r2SCAN gives orthorhombic InAlF4 (Pnma) a net magnetic moment of 0.00 μB per formula unit.
r²SCAN+rVV10 predicts that trigonal Ra4Ba4PtHf7O24 (P-3m1) has a magnetic moment of 0.00 μB/formula unit.
r²SCAN+rVV10 predicts that NaSbSe2 (Pc) has a total magnetic moment of 0.00 μB per formula unit.
r²SCAN+U gives triclinic Li4Fe(As3O9)2·4H2O (P-1) (remark: the magnetic order is undecided) a total magnetic moment of 4.00 μB/formula unit.